Computed values

r2SCAN shifted to the HSE06 gap predicts that Na2AgNbSe4 (space group I-42m) has a RI (long-wavelength limit) of 2.71, a clamped-ion dielectric permittivity ε(∞) of 7.33, an index of refraction at 589 nm of 3.44, a long-wavelength birefringence of 0.136, a birefringence at 589 nm of 0.231 and a direct absorption edge (α = 1 μm⁻¹) of 1.91 eV.